{"formula": "AgIn", "sg": "#221", "xc": "GGA-PBEsol", "unit cell volume [Å³]": 40.24, "number of atoms in the cell": 2}
{"formula": "NaMg2AlTe4", "sg": "#121", "xc": "r2SCAN+D4", "unit cell volume (Z = 2) [Å³]": 535.4}
{"formula": "Lu3Al(TeO6)(BO3)2", "sg": "#146", "xc": "HSE", "unit cell volume (hexagonal axes) [Å³]": 652.6, "number of formula units Z": 3, "volume per atom [Å³]": 11.45}
{"formula": "HfZrPt12In2", "sg": "#139", "xc": "MACE-MPA-0 (machine-learned potential)", "unit cell volume [Å³]": 530.1, "number of formula units Z": 2}